First-principles data

- CoCrF₆ (P1̄, #2): r2SCAN+U nearest-neighbour bond length d(Cr–F) 1.90 Å, nearest-neighbour bond length d(Co–F) 1.91 Å
- orthorhombic PdF₄ (010)/cubic Si (100) heterointerface, fit 2: r2SCAN+rVV10 with HSE06 band edges valence band offset (film relative to the substrate) -1.89 eV, conduction band offset (film relative to the substrate) -0.0475 eV
- RbNbS₆ (Cc, #9): r2SCAN+rVV10 mean net atomic charge of Rb from Bader analysis 0.84 e, mean net atomic charge of Nb from Bader analysis 1.90 e, mean net atomic charge of S from Bader analysis -0.46 e
- Ba5Bi2P (C2/c), (001) surface, ending in Ba over Ba and BaBi: r2SCAN+rVV10 vacuum work function 2.4 eV